First-principles data

AgBe6AuAl2O10 [R-3m, #166], temperature: 300
functional: Boltzmann equation in PET-MAD, on a structure that the potential relaxed and DFT didn't
mean phonon thermal conductivity κph at 300 K from the Peierls-Boltzmann equation with a learned interatomic potential: 55.55 W/m-K
average isotopically pure lattice thermal conductivity at 300 K (BTE, machine-learning potential): 56.61 W/m-K
average phonon linewidth-to-frequency ratio at 300 K from the Boltzmann transport equation with a machine-learned interatomic potential: 0.50 %
wave-like tunneling fraction of κL at 300 K from the Boltzmann transport equation with a machine learning potential: 1.00 %
relative weight of the four-phonon channel in the scattering of phonons that carry heat, from MLIP-based Boltzmann transport at 300 K: 3.0 %
MFP below which phonons contribute 50% of κ_lat at 300 K (ML potential, BTE): 38.7 nm